First-principles data

formula, space group, theory, remark, result
CdMn2Te4, Imma, r2SCAN, -, net magnetic moment per formula unit 8.00 μB
tetragonal Pd9TaZr2, P4/mmm, r2SCAN, -, net moment 0.66 μB per formula unit
hexagonal AuBa3, P6322, r2SCAN, -, magnetic moment 0.31 μB/formula unit
monoclinic Mg15O48Si16Ta, Cm, r2SCAN, the magnetic order is undecided, total magnetic moment 1.00 μB/formula unit
tetragonal Al2Te4Zn, I-4, PBEsol, -, total magnetic moment per formula unit 0.00 μB
trigonal Mn2Na2O7Sb2, P-3m1, r2SCAN, another spin order may be lower, total magnetic moment per formula unit 8.00 μB
TaGa3, I4/mmm, r2SCAN, -, net magnetic moment 0.00 μB/formula unit
Sc2Al, P63/mmc, revPBE+D3, -, magnetic moment 0.00 μB per formula unit
cubic CoCu2, Fm-3m, SCAN, another spin order may be lower, net magnetic moment 2.05 μB/formula unit
orthorhombic O7TaY3, C2221, r2SCAN, -, magnetic moment 0.00 μB per formula unit
RbB6, Pm-3m, r2SCAN, -, net moment per formula unit 0.00 μB
cubic B6Lu2Ni21, Fm-3m, r2SCAN, -, magnetic moment per formula unit 1.06 μB
Fr2YbInI6, Fm-3m, r2SCAN+rVV10, -, magnetic moment per formula unit 0.00 μB
rhombohedral AsBr3Ge6Te6, R3m, vdW-DF-cx, -, total spin moment 0.00 μB/formula unit
orthorhombic ScSi2Zr, Amm2, r2SCAN, -, total magnetic moment per formula unit 0.00 μB
tetragonal Fe2Ru2Ta3, I4/mmm, r2SCAN, the magnetic order is undecided, total spin moment 3.67 μB/formula unit
Zr3Be4B4, I4/mmm, r2SCAN, -, net magnetic moment per formula unit 0.00 μB
rock salt AsSc, -, r2SCAN+rVV10, -, net moment 0.00 μB/formula unit
tetragonal FeIrMn2, I4/mmm, r2SCAN, -, total magnetic moment per formula unit 0.00 μB
Er3ScS6, P21/m, HSE06, 4f moments left out, magnetic moment 0.00 μB per formula unit
spinel Ni3S4, -, MS2, -, net moment 0.02 μB/formula unit
AcCBr, C2/m, optB86b-vdW, -, total magnetic moment 0.00 μB per formula unit
Sc7As3Se6, P4/mmm, r2SCAN, -, total spin moment 0.00 μB/formula unit
orthorhombic HfS4Sr2, Pbam, r2SCAN+rVV10, -, total magnetic moment 0.00 μB per formula unit